DFT results

Mn3SeS2 (Imm2, orthorhombic)
functional: HSE06+D3
magnetic moment: 0.00 μB/formula unit

Ni2Pd3 (C2/c, monoclinic)
functional: vdW-DF-C09
total spin moment: 2.50 μB per formula unit

Mn2Se3 (P-3m1, trigonal)
functional: DFT-r2SCAN
total magnetic moment: 8.0 μB per formula unit

Mn2GaO5B (Pbam, orthorhombic)
functional: r2SCAN+U
magnetic moment: 0.00 μB/formula unit

Fe5B2Si (I4/mcm)
functional: RPBE
total magnetic moment: 8.91 μB/formula unit

NiLi2As2O7 (Imma, orthorhombic)
functional: DFT-r2SCAN
net moment per formula unit: 0.00 μB

K4H2O (R-3m, rhombohedral)
functional: DFT-HSE06
net moment per formula unit: 0.00 μB

CdPt6Fe (P4/mmm, tetragonal)
functional: rMS-RPBEl
remark: another spin order may be lower
magnetic moment per formula unit: 4.24 μB